When tetragonal LaCo2SiP (I4mm, #107) is calculated with DFT-r2SCAN, the magnetic moment is 1.56 μB per formula unit.

We ran DFT-PBE on CsBiCl6 (C2/c) and found that its magnetic moment per formula unit is 0.00 μB.

When LaYNi2O6 (P21) is calculated with DFT-r2SCAN, the total magnetic moment per formula unit is 2.0 μB.

We ran r²SCAN+rVV10 on tetragonal Bi3O2S2F (I4mm, #107) and found that its magnetic moment is 0.00 μB per formula unit.

We ran DFT (LDA) on awaruite (Ni3Fe) and found that its net magnetic moment is 4.84 μB per formula unit.

When LaMnRuO6 (P312) is calculated with DFT-r2SCAN, the total magnetic moment per formula unit is 0.00 μB.

We ran revPBE on monoclinic VTiNbO6 (Cm, #8) and found that its total magnetic moment is 2.00 μB per formula unit.

We ran DFT-r2SCAN on KBS2O8 (P1) and found that its net moment per formula unit is 0.00 μB.